formula & symmetry & case & theory & remark & result \\
\hline
ordered Ta$_{0.5}$Nb$_{0.5}$Mn$_{2}$ & P-3m1, #164 & - & r2SCAN & - & resistivity times mean free path along worst axis 27.6 ×10⁻¹⁶ Ω m² \\
Cu$_{2}$Li$_{2}$O$_{9}$S$_{2}$ & P4$_{2}$/m, #84 & - & r²SCAN+U & - & mean Bader basin volume (Li) 3.1 Å³; mean Bader basin volume (Cu) 10.9 Å³; mean Bader basin volume (S) 3.4 Å³; mean Bader basin volume (O) 15.5 Å³ \\
SO2F2 & Fmm2 & (011) surface & r²SCAN+rVV10 & - & surface energy 0.16 J/m² \\
CrTe$_{4}$TiV & Cm, #8 & - & r2SCAN & - & resistivity times mean free path along worst axis 363 ×10⁻¹⁶ Ω m²; spin polarisation of current 98 % \\
amorphous MgSiO3 on Si & - & - & r2SCAN & a learned potential made the glass; this method failed its lab check & insulator density 2.592 g/cm³; insulator's optical permittivity 2.401 \\
BeCdS$_{2}$ & I-42d, #122 & beryllium monovacancy, at the defect's most favorable μ limit & r²SCAN with HSE06 band edges & - & formation energy with Fermi level at valence band top (charge -2) 4.85 eV \\
orthorhombic dicalcium germanide & - & - & r²SCAN with spin–orbit coupling & The undoped crystal's own electrons and holes change the coefficient by 10 μV/K or more up to 10¹⁸ per cm³ at 600 K and up to 10¹⁹ at 900 K, and the second set's often at heavier doping and lower temperature too. Those values, of which some even have their sign reversed, hang on the gap, and on giving electrons and holes the same relaxation time. r2SCAN usually makes a gap too narrow. HSE06 gives these bands a gap of 0.74 eV & undoped Seebeck coefficient (300 K) -201 μV/K; undoped Seebeck coefficient (600 K) -159 μV/K; undoped Seebeck coefficient (900 K) -163 μV/K \\
AlCu$_{2}$GaTe$_{4}$ & I-42m, #121 & p-type carriers & HSE06 with spin–orbit coupling & - & Seebeck coefficient at 300 K (doping 1e+18 per cm³) 419 μV/K; Seebeck coefficient at 300 K (doping 1e+19 per cm³) 237 μV/K; Seebeck coefficient at 300 K (doping 1e+20 per cm³) 92 μV/K; Seebeck coefficient at 300 K (doping 1e+21 per cm³) 31 μV/K \\
Ca$_{2}$Pt$_{6}$Si$_{3}$ & P31m, #157 & tin-on-silicon substitution, substituted fraction x = 1/9 & BEEF-vdW & - & substitution energy 1.02 eV \\
Cs5Na4Bi & P4/m & wavelength: 555, thickness: 200 & r²SCAN+rVV10, from the optical spectrum & - & plasma energy of the free electrons 1.29 eV \\
Cu$_{4}$MnPd$_{5}$ & P4/mmm, #123 & - & r2SCAN & - & log moment slope with log volume 0.34; hydrostatic bulk modulus 165 GPa \\
N$_{2}$O$_{11}$Sr$_{2}$Ti$_{6}$ & Cm, #8 & - & HSE06 & - & calculated least direct gap 3.09 eV; calculated band gap with spin-orbit coupling 3.09 eV \\
BaPPt$_{3}$ & P4mm, #99 & - & PBEsol & - & bulk modulus 136 GPa \\
Cd$_{2}$InKSe$_{4}$ & I-42m, #121 & +3% biaxial strain in (001), no Poisson relaxation & r2SCAN & - & energy relative to the unstrained cell 16.80 meV/atom; mean in-plane stress, positive in tension 2.716 GPa \\
H$_{4}$Li$_{2}$Pt & I4/mmm, #139 & - & r2SCAN & - & field gradient Vzz (Li) 0.00 ×10²¹ V/m²; field gradient Vzz (H) 1.17 ×10²¹ V/m²; field gradient's asymmetry (H) 0.03; quadrupole coupling size (H) 0.081 MHz; highest NQR line (H) 0.061 MHz \\
AgLaPdY & Amm2, #38 & - & r2SCAN & metallic, and in good metals electrons carry most of the heat & bulk over shear modulus 3.41; longitudinal sound speed 3.62 km/s; transverse sound speed 1.66 km/s; mean sound speed 1.87 km/s; Debye temperature 190 K; minimum lattice thermal conductivity 0.45 W/(m K) \\
NbW$_{4}$ & C2/m, #12 & - & r2SCAN & - & elastic constant (C11) 454 GPa; elastic constant (C12) 202 GPa; elastic constant (C13) 210 GPa; elastic constant (C22) 461 GPa; elastic constant (C23) 204 GPa; elastic constant (C33) 452 GPa \\
Cs$_{2}$NaSb$_{2}$Y & Ibam, #72 & - & r²SCAN+rVV10 & - & quadrupole coupling size (Sb) 131 MHz; highest NQR line (Sb) 38.9 MHz \\
As$_{2}$Co$_{2}$La & I4/mmm, #139 & - & r2SCAN & - & band centre from the Fermi level (filled shells, As 4s) -11.97 eV; electrons per atom (filled shells, As 4p) 3.6; band centre from the Fermi level (filled shells, As 4p) -4.32 eV \\
Mn2Fe5Al & I4/mmm & - & r²SCAN+DMFT at 600 K with a fixed double counting & - & resistivity's change with a tenth of the assumed scattering rate 8 %; paramagnet's power factor at 600 K by DMFT 0.0 μW/(cm K²); paramagnet's electronic thermal conductivity at 600 K by DMFT 15.8 W/(m K) \\
ScAlSe3 & Ama2, No. 40 & - & r²SCAN+rVV10 & - & field gradient Vzz (Sc) 1.02 ×10²¹ V/m²; field gradient's asymmetry (Sc) 0.75; quadrupole coupling size (Sc) 5.45 MHz; highest NQR line (Sc) 1.10 MHz; field gradient Vzz (Al) 1.03 ×10²¹ V/m²; field gradient's asymmetry (Al) 0.70 \\
GaN$_{2}$SiTi$_{4}$ & P-6m2, #187 & - & r2SCAN & - & unscreened plasma energy of free electrons 4.08 eV; least unscreened plasma energy over polarisations 2.89 eV; lowest plasmon 15.89 eV; sunlight absorbed by an opaque piece 43 %; daylight through a 10 nm film 22 %; width of hyperbolic range 0.00 eV \\
La$_{2}$Zn & P4/mmm, #123 & - & MACE-MPA-0 (machine-learned potential) & - & shear modulus (Hill average) 21.08 GPa; Young's modulus (Hill average) 52.94 GPa; elastic constant C11 58.26 GPa; elastic constant C12 23.36 GPa; elastic constant C13 27.48 GPa; elastic constant C33 52.18 GPa \\
C$_{10}$H$_{13}$ClN$_{2}$O$_{4}$ & P2$_{1}$, #4 & - & r²SCAN+rVV10 & - & mean electron effective mass 11.00 electron masses \\